LaMgZn2Al (space group I-4m2) by r2SCAN meta-GGA → plasma frequency 4.60 eV, root-mean-square Fermi velocity 6.02 ×10⁵ m/s, ρ0 × λ 14.9 ×10⁻¹⁶ Ω m², smallest principal plasma frequency 4.59 eV, highest plasma frequency ωp in any direction 4.62 eV, ρλ along the most favorable axis 14.6 ×10⁻¹⁶ Ω m²